Simulation summary

CuF₅Pd (Immm); r²SCAN; net magnetization: 0.00 μ_B/atom
C₂Hf₄SbSn (P6̄m2); r²SCAN; shear modulus: 73.5 GPa; Young's modulus (Y): 189 GPa; Poisson ratio: 0.29; ρ: 11.7 g/cc; bulk modulus: 149 GPa; universal anisotropy index A^U: 0.56
AlAs₆Ga₂In₃ (Pmm2), neutral point defect Al_Ga, 24-atom host supercell, chemical potentials taken from the elemental phases; SevenNet-0 (machine-learned potential); energy of formation: -0.36 eV
AlGaSb₂ (I4̄2d), calculated at 300 K; r2SCAN+rVV10; lattice thermal conductivity: 42 W/(m K); isotopically pure lattice thermal conductivity: 43 W/(m K); phonon thermal conductivity for a grain size of 100 nm: 8.1 W/(m K); phonon thermal diffusivity: 31 mm²/s; constant-volume volumetric heat capacity ρc_v: 1.34 MJ/(m³ K); mode-heat-capacity-weighted average anharmonic linewidth as a percentage of frequency: 0.43
AgFe₂Pt₃ (P4/mmm); r²SCAN; K0: 191 GPa
GeMgRu (Pnma); r²SCAN; avg. Bader charge (Mg): 1.61 e; avg. Bader charge (Ru): -1.05 e; avg. Bader charge (Ge): -0.55 e
In₈S₂Se₃Te₃ (Pm), neutral point defect S_Se (site 3 of 3), 32 atoms per supercell; HSE06+D3(BJ); theoretical largest spacing between adjacent energy levels near the Fermi level: 1.131 eV; theoretical E_LUMO − E_HOMO: 1.131 eV
Hf₃S₈Zr (R3̄m); r2SCAN+rVV10; average atomic basin volume of hafnium from Bader analysis: 12.0 Å³; average atomic basin volume of zirconium from Bader analysis: 12.2 Å³; average atomic basin volume of sulfur from Bader analysis: 28.5 Å³
Mg₂Sr₃Zn₄ (C2/m); r²SCAN; second-order elastic constant C46: -3.0 GPa
AgRu₅Y₆(001) surface (Immm), d_slab = 21.5 Å; r2SCAN+D3(BJ)+SOC; work function: 3.60 eV
Ni3CuAl2 (P3m1), -1.2% biaxial strain in the (11-20) plane; MACE-MPA-0 (machine-learned potential); V/N: 12.0 Å³/atom
Al₃CuPt₄Y₂ (P4̄m2); r²SCAN; main component Vzz of the EFG tensor at Y: 4.80 ×10²¹ V/m²; EFG asymmetry parameter η at the Y site: 0.23; main component Vzz of the EFG tensor at Cu: -1.27 ×10²¹ V/m²; EFG asymmetry parameter η at the Cu site: 0.00; magnitude of the Cu quadrupole coupling constant: 6.74 MHz; highest nuclear quadrupole resonance frequency of copper: 3.37 MHz
GdO₁₂Sb₅ (R3̄m); r²SCAN; volume magnetization μ0M: 0.33 T
AsSbSnZn (R3m); r2SCAN+rVV10; effective mass of conduction electrons within the a–b plane: 0.19 mₑ; c-axis electron effective mass: 0.14 mₑ
2H-SnS2 (P-3m1), Pd substituting for Sn, 1 in 9; HSE; theoretical largest spacing between adjacent energy levels near the Fermi level: 2.010 eV; theoretical E_LUMO − E_HOMO: 2.010 eV [experiment: undoped SnS2 (CdI2 type, P-3m1): band gap = 2.21 eV (indirect, optical absorption)]
Pd7SbP2 (I4/mmm); r²SCAN; interband ε2 at 0.5 eV: 47; interband ε2 at 0.75 eV: 68; interband ε2 at 1 eV: 43; interband ε2 at 1.25 eV: 21; interband ε2 at 1.5 eV: 18; interband ε2 at 2 eV: 14
GaIn₄Pd (P4/mmm); PET-OMat-S (machine-learned potential); minimum optical phonon frequency ω_min at the Γ point (imaginary modes negative): 58.94 cm^-1
Ca₂SiZn₃(111) surface (Fmmm), top layer 2 Zn, then 2 Ca; r²SCAN; specific surface energy: 0.90 J m-2
TiWNi6 (P-6m2); r²SCAN; spin polarization of the current (negative for minority spin): 0.00 %; lowest Drude plasma frequency in any crystal direction: 3.15 eV; largest plasma energy ħω_p along any direction: 3.17 eV; bulk resistivity times mean free path, ρ0λ: 17.9 10⁻¹⁶ Ω m²; ρ0λ along the optimal transport axis: 16.7 10⁻¹⁶ Ω m²; product of bulk resistivity and mean free path along the least favourable axis: 18.6 10⁻¹⁶ Ω m²
LaO₄Sb (P2₁/c), calculated at 600 K; r²SCAN; a-axis phonon thermal conductivity κph: 1.7 W/(m K); b-axis lattice thermal conductivity: 1.7 W/(m K); lattice thermal conductivity κl in the c direction: 1.4 W/(m K)
LiMn(SO4)F (P-1); r2SCAN+U; antiferromagnetic-to-paramagnetic transition temperature: 18 K; TMF: 35 K; paramagnetic Curie–Weiss temperature: -35 K; energy width of the spin-wave spectrum: 3.9 meV; maximum spin wave speed c_max: 1.8 km/s; lowest magnon propagation speed: 0.59 km/s
Al₂Ta₃ (P4₁32); r²SCAN; free-carrier plasma energy without interband screening: 1.79 eV; first (lowest) plasmon energy: 19.71 eV; solar-weighted absorptance of an optically thick sample: 42 %; luminous transmittance T_lum for a 10 nm thin film: 17 %; average interband ε₂ between 800 and 2500 nm: 39
beta′-MoO3 (P21/c); r2SCAN+U; shear modulus: 41.9 GPa; Young's modulus (Y): 90 GPa
Br₆InMnTl (P3̄1c); r2SCAN+U+rVV10; centroid of the occupied In 5s PDOS (E_VBM = 0): -6.26 eV; In 5p PDOS per atom integrated over occupied states: 1.5; Br 4p PDOS per atom integrated over occupied states: 5.4; centroid of the occupied Br 4p PDOS (E_VBM = 0): -2.06 eV
Na₂O₁₃W₄ (C2/m); r²SCAN; V/N: 13.7 Å³/atom
Ni₂O₅P (Pnma); r2SCAN+U; V/N: 10.3 Å³/atom
AlC₂Hf (P4/mmm); GGA-PBEsol; resistivity ρ at 300 K: 21.5 μΩ·cm
C₄Hf₃Ti (Pm3̄m); r²SCAN; plasma frequency: 3.37 eV; rms electron group velocity at EF: 6.67 ×10⁵ m/s; figure of merit ρ0λ: 30.7 ×10⁻¹⁶ Ω m²
BaCaN₂Pt₂ (P4̄m2); PET-MAD-S 1.6 (machine-learned potential); minimum optical phonon frequency ω_min at the Γ point (imaginary modes negative): 58.53 cm^-1
Al0.625Ga0.375N/Al0.5Ga0.5N on GaN(0001); HSE06+SOC (remark: this method failed a lab check: barrier for holes); VBO (first layer relative to the second layer): -0.0195 eV
BaBr₆HgNp (P312); r2SCAN+rVV10 shifted to the HSE06 gap; static refractive index n(0): 2.03; high-frequency dielectric constant: 4.12; refractive index at 589 nm: 1.85; double refraction at long wavelengths: 0.023; optical birefringence at 589 nm: 0.031; direct-transition absorption onset at α = 1 × 10⁴ cm⁻¹: 1.29 eV
V12Cu3Ga4AlN4 (R3), (12-32) surface; r²SCAN; specific surface energy: 2.63 J m-2